{"formula": "Pb4GeS5", "sg": "I4", "xc": "r²SCAN", "onset of strong absorption (10 per μm) [eV]": 1.756, "reflectance at 589 nm [%]": 43.62, "refractive index at 589 nm": 4.696, "extinction coefficient at 589 nm": 0.936, "refractive index at 193 nm": 1.001, "extinction coefficient at 193 nm": 1.804}
{"formula": "2H-YCuO2", "sg": "P63/mmc", "case": "-4.5% biaxial strain in the (0001) plane", "xc": "MN15-L", "onset of strong absorption (10 per μm) [eV]": 3.042, "reflectance at 589 nm [%]": 16.59, "refractive index at 589 nm": 2.375, "extinction coefficient at 589 nm": 0.000, "refractive index at 193 nm": 2.110, "extinction coefficient at 193 nm": 0.459}
{"formula": "ordered TiCl₁.₅Br₁.₅", "sg": "Amm2", "xc": "rSCAN", "onset of strong absorption (10 per μm) [eV]": 1.121, "reflectance at 589 nm [%]": 12.72, "refractive index at 589 nm": 2.083, "extinction coefficient at 589 nm": 0.205, "refractive index at 193 nm": 1.593, "extinction coefficient at 193 nm": 1.040}
{"formula": "Au₂GaAsSe₄", "sg": "I4̄", "xc": "LAK", "onset of strong absorption (10 per μm) [eV]": 1.268, "reflectance at 589 nm [%]": 40.38, "refractive index at 589 nm": 2.997, "extinction coefficient at 589 nm": 2.033, "refractive index at 193 nm": 2.043, "extinction coefficient at 193 nm": 1.744}